Simulation summary

high-temperature cubic RbClO$_4$
functional: DFT-r2SCAN
Rb-site V$_{zz}$: 0.00 ×10²¹ V/m²
Cl-site V$_{zz}$: 0.00 ×10²¹ V/m²
O-site V$_{zz}$: 19.4 ×10²¹ V/m²
oxygen electric field gradient (EFG) asymmetry parameter: 0.00
size of the O NMR quadrupolar coupling C$_Q$: 12.0 MHz
highest NQR transition frequency for O: 3.60 MHz

Nb$_6$YBaCl$_{18}$ (#146)
functional: DFT-r2SCAN
formation energy: -1.83 eV/atom

Al$_2$CaC$_2$ (#164)
functional: DFT-r2SCAN
Ca c-axis RMS displacement at 298 K: 0.072 Å
rms displacement of Ca perpendicular to c at 298 K: 0.070 Å
Al c-axis RMS displacement at 298 K: 0.060 Å
rms displacement of Al perpendicular to c at 298 K: 0.060 Å
C c-axis RMS displacement at 298 K: 0.070 Å
rms displacement of C perpendicular to c at 298 K: 0.063 Å

MoRuCoAl (Pmmm)
functional: BEEF-vdW
remark: doubtful: it includes the strain energy of another functional's geometry
formation energy: -0.18 eV/atom

Zn$_{11}$CaGe (#12)
functional: DFT-r2SCAN
R(450 nm): 75 %
R(550 nm): 76 %
R(633 nm): 76 %
R(650 nm): 76 %

Pb$_2$Cd$_2$Rb$_3$Cs (#6)
functional: DFT-r2SCAN
incompressibility: 12 GPa

BaNd2NiO5 (Immm)
functional: r²SCAN+U
mean Bader charge on barium atoms: 1.56 e
mean Bader charge on neodymium atoms: 2.12 e
mean Bader charge on nickel atoms: 1.25 e
mean Bader charge on oxygen atoms: -1.41 e

BaAg2GaSn (P4/nmm)
functional: DFT-r2SCAN
4p-projected electron count per Ga site in the occupied bands: 2.7
mean energy of the filled gallium 4p states measured from the Fermi level: -2.20 eV
5s-projected electron count per Sn site in the occupied bands: 1.7
mean energy of the filled tin 5s states measured from the Fermi level: -7.06 eV
5p-projected electron count per Sn site in the occupied bands: 3.1
mean energy of the filled tin 5p states measured from the Fermi level: -2.46 eV

TiCrO$_4$ (#141)
functional: r²SCAN+U
net spin moment: 0.33 μB per atom

keutschite (Cu$_2$AgAsS$_4$), native sulfur interstitial (S$_{i}$), at the chemical potential limit most favorable to the defect
functional: r²SCAN with HSE06 band edges
formation energy with the Fermi level at midgap: 1.76 eV

CsYSeS (P-3m1)
functional: r²SCAN+rVV10
energy offset between the first and second valence bands: 0.00 eV

AlZnAu$_4$Sc$_2$ (#51)
functional: DFT-r2SCAN
incompressibility: 127 GPa